At the r2SCAN meta-GGA level, orthorhombic Cu1 Li2 Sn3 Y3 (Amm2) shows a magnetic moment of 0.0 μB per atom.

According to r2SCAN+rVV10, orthorhombic Li4 S4 Sn1 (I222) has a magnetic moment of 0.0 μB per atom.

At the HSE06 hybrid DFT level, orthorhombic N1 P1 (Pnma) shows a magnetic moment of 0.0 μB per atom.

According to r2SCAN meta-GGA, Nb6Ni16Si7 (Fm-3m) has a magnetic moment of 0.0 μB per atom.

At the r2SCAN meta-GGA level, tetragonal Al1 F1 O4 Sr3 (I4/mcm) shows a magnetic moment of 0.0 μB per atom.

At the r2SCAN meta-GGA level, RbHgF3 (P63/mmc) shows a magnetic moment of 0.0 μB per atom.

At the BEEF-vdW level, tetragonal Ag1 Li3 Mn2 S4 (I-4) shows a magnetic moment of 0.0 μB per atom.

At the DFT (PBEsol) level, TaNbN (Pmn21) shows a magnetic moment of 0.0 μB per atom.

At the r2SCAN meta-GGA level, tetragonal Ge1 Y1 Zr1 (P4/nmm) shows a magnetic moment of 0.0 μB per atom.

At the r2SCANh level, LuF3 (Cmcm) shows a magnetic moment of 0.0 μB per atom.

At the r2SCAN meta-GGA level, tetragonal Ge1 N2 Sr2 (P4₂/mbc) shows a magnetic moment of 0.0 μB per atom.

According to WC, Fe4Co3Ni (Cmmm) has a magnetic moment of 2.1 μB per atom.

At the r2SCAN+U level, tetragonal Cl2 F1 Ti1 (P4₂/mmc) (remark: the magnetic order is undecided) shows a magnetic moment of 0.2 μB per atom.

According to r2SCAN meta-GGA, rhombohedral Ga1 Pd2 Sb1 Zr2 (R3m) has a magnetic moment of 0.0 μB per atom.

According to r2SCAN meta-GGA, orthorhombic Ge1 Lu1 Pt1 (Pnma) has a magnetic moment of 0.0 μB per atom.

According to r2SCAN meta-GGA, hexagonal Co6 Ge4 Mg1 Mn2 (P6/mmm) has a magnetic moment of 0.0 μB per atom.